| crystal | symmetry | theory | result |
|---|---|---|---|
| stage-2 C12Li | - | r2SCAN+rVV10 | mean atoms-in-molecules (AIM) basin volume for Li 3.2 Å^3; mean atoms-in-molecules (AIM) basin volume for C 8.9 Å^3 |
| rhombohedral MgTe3Y2 | R-3c, no. 167 | r2SCAN+rVV10 | mean atoms-in-molecules (AIM) basin volume for Y 17.4 Å^3; mean atoms-in-molecules (AIM) basin volume for Mg 7.8 Å^3; mean atoms-in-molecules (AIM) basin volume for Te 44.2 Å^3 |
| tetragonal Mo5Nb2Ta | I4/mmm, no. 139 | DFT (r2SCAN) | mean atoms-in-molecules (AIM) basin volume for Ta 15.3 Å^3; mean atoms-in-molecules (AIM) basin volume for Nb 14.8 Å^3; mean atoms-in-molecules (AIM) basin volume for Mo 17.2 Å^3 |
| tetragonal Al4EuIrSi2 | P4/mmm, no. 123 | DFT (r2SCAN) | mean atoms-in-molecules (AIM) basin volume for Eu 19.3 Å^3; mean atoms-in-molecules (AIM) basin volume for Ir 40.4 Å^3; mean atoms-in-molecules (AIM) basin volume for Al 7.3 Å^3; mean atoms-in-molecules (AIM) basin volume for Si 27.9 Å^3 |